DFT results

Crystal; Symmetry; Method; Result
brownmillerite-type dicalcium aluminate; -; r²SCAN; "cell volume V 406.1 Å³; number of formula units Z 4; volume per atom 11.28 Å³"
LiCuO₂; P3m1, #156; PBEsol; "unit cell volume (4 atoms) 37.72 Å³; volume per atom 9.430 Å³"
K₃AlSe₃; P2₁/c, #14; r2SCAN+rVV10; "cell volume 846.4 Å³; number of atoms in the cell 28"
ordered TaMoGe₀.₅Si₃.₅; P4mm, #99; PBE; "conventional cell volume (12 atoms) 172.9 Å³; volume per atom 14.41 Å³"
TiGeO₄; I-4, #82; MACE-MPA-0+D3(BJ) (machine-learned potential); "unit cell volume 234.7 Å³; number of formula units Z 2"
WMoN₄; F-43m, #216; r²SCAN; "volume of the conventional unit cell 611.8 Å³; number of formula units Z 4"
LaCl2; I4/mmm; PBE; cell volume (6 atoms) 178.6 Å³
SbOF; P21/c; r2SCAN+D4; unit cell volume (12 atoms) 193.6 Å³
Sr2Ni3CuP4; P-4m2; r²SCAN; unit cell volume (10 atoms) 157.1 Å³
TiCo₂Al; P4/mmm, #123; PET-OMat-S (machine-learned potential); "volume of the conventional unit cell 49.85 Å³; number of formula units Z 1; volume per atom 12.46 Å³"
Er₃Co₂Zn; P4/mmm, #123; PET-OMat-S (machine-learned potential); "unit-cell volume 116.1 Å³; number of atoms in the cell 6; volume per atom 19.35 Å³"
Lu₂SbTe; R3m, #160; PET-MAD-S 1.6 (machine-learned potential); cell volume (hexagonal axes, 12 atoms) 332.6 Å³
silver oxide; Fm-3m, #225; PBEsol0; "unit cell volume 179.8 Å³; number of formula units Z 4; volume per atom 14.98 Å³"
Be2GeSiAs4; Ama2; r²SCAN; cell volume V (32 atoms) 621.0 Å³
Nb₂Pt; P4/nmm, #129; PBEsol; volume of the conventional unit cell (Z = 2) 100.9 Å³
Li2PbMnCl6; R-3; HISS; cell volume (hexagonal axes, Z = 3) 724.6 Å³